compound, space group, theory, remark, result
tetragonal Mg3Rh4Ga, P4/mmm, HSE06, -, cell volume 114.6 Å³; number of atoms in the cell 8
tetragonal V5WFe4, P4/mmm, rVV10, -, volume of the conventional unit cell 126.9 Å³; number of atoms in the cell 10
tetragonal Rb2PdF5, P4/mmm, PET-MAD-S 1.6 (machine-learned potential), -, conventional cell volume (8 atoms) 152.9 Å³
orthorhombic Ca3Co2O7, Cmc21, r²SCAN+U, -, volume of the unit cell 521.8 Å³; number of formula units Z 4
Ba2TiOS3, Immm, MACE-MPA-0 (machine-learned potential), -, conventional cell volume (Z = 2) 324.0 Å³; volume per atom 23.14 Å³
tetragonal InAl4Sb5, I-4m2, r²SCAN+D3(BJ)-ATM, -, volume of the conventional unit cell 603.2 Å³; number of formula units Z 2; volume per atom 30.16 Å³
monoclinic Zr3Si2Ge, C2/c, r2SCAN, -, cell volume V (24 atoms) 431.5 Å³; volume per atom 17.98 Å³
monoclinic AuInTe4, C2/m, SevenNet-0 (machine-learned potential), -, unit cell volume 361.0 Å³; number of formula units Z 2
CdGeO3 perovskite, Pnma, PBEsol, -, unit-cell volume (Z = 4) 206.5 Å³
pyrite-type PdN2, -, r2SCAN, -, conventional cell volume 127.2 Å³; number of formula units Z 4
orthorhombic MoZr2TiN4, Pmm2, PET-OMat-S (machine-learned potential), -, conventional cell volume 88.20 Å³; number of atoms in the cell 8
tetragonal Cu2AlGaS4, I-4, PET-MAD-S 1.6 (machine-learned potential), -, unit-cell volume 296.0 Å³; number of formula units Z 2
hexagonal Sr3MnN3, P63/m, r2SCAN, doubtful, unit-cell volume 266.3 Å³; number of atoms in the cell 14
Fe3Ir3Co8, Cmmm, r2SCAN, doubtful, cell volume V 334.9 Å³; number of atoms in the cell 28; volume per atom 11.96 Å³
tetragonal Ag3BiTe4, I-42m, r²SCAN+rVV10, -, unit cell volume 532.2 Å³; number of atoms in the cell 16
Zr4CuGa, I422, r2SCAN, -, unit cell volume 235.4 Å³; number of formula units Z 2
rhombohedral ordered ZnS0.5Se0.5, R3m, PBE+D3, -, unit cell volume (hexagonal axes) 253.0 Å³; number of atoms in the cell 12; volume per atom 21.08 Å³
Ti7Mo, P4/mmm, AM05, -, volume of the conventional unit cell 132.3 Å³; number of formula units Z 1; volume per atom 16.53 Å³
triclinic ScAlBr4Cl2, P-1, PBE, -, unit cell volume 213.2 Å³; number of atoms in the cell 8
trigonal Na2ZrN2, P-3m1, vdW-DF-cx, -, unit cell volume (Z = 1) 85.60 Å³
Co6LiZnGa4, I4/mmm, r2SCAN, -, cell volume (24 atoms) 271.7 Å³; volume per atom 11.32 Å³
orthorhombic Ca2ZnSn, Amm2, PBE, -, volume of the unit cell 229.4 Å³; number of formula units Z 2
Pb2Zn2S3Se, P3m1, MACE-MPA-0 (machine-learned potential), -, conventional cell volume 223.8 Å³; number of formula units Z 1
trigonal TiSi4C5, P3m1, GFN1-xTB (tight binding), -, unit cell volume (Z = 1) 113.0 Å³; volume per atom 11.30 Å³